DFT results

- MgO (Fm-3m), B on Mg's site next to a vacancy of O: DFT (r2SCAN) (remark: B_Mg–v_O can rearrange into a lower defect) triple donor level (+2/+3) above Ev 1.92 eV, double donor level (+1/+2) above Ev 2.96 eV, donor level (0/+1) above Ev 4.42 eV, acceptor level (−1/0) above Ev 4.88 eV
- MgGe2O5 (P-1), Ge_Mg: r2SCAN with HSE06 band edges (remark: further charges may be stable) transition level (0/+2) above Ev 3.28 eV, transition level (0/+2) below Ec 1.38 eV
- YAlO3 (Pnma), Zr on Y's site: hybrid DFT (HSE06) donor level (0/+1) above Ev 5.47 eV, donor level (0/+1) below Ec 1.96 eV, acceptor level (−1/0) above Ev 6.43 eV, acceptor level (−1/0) below Ec 1.00 eV, double acceptor level (−2/−1) above Ev 7.23 eV, double acceptor level (−2/−1) below Ec 0.20 eV
- K2Na4Be2O5 (P4_2/mnm), Be_i: r2SCAN with HSE06 band edges (remark: further charges may be stable) double donor level (+1/+2) above Ev 2.92 eV, double donor level (+1/+2) below Ec 1.23 eV, donor level (0/+1) above Ev 3.89 eV, donor level (0/+1) below Ec 0.26 eV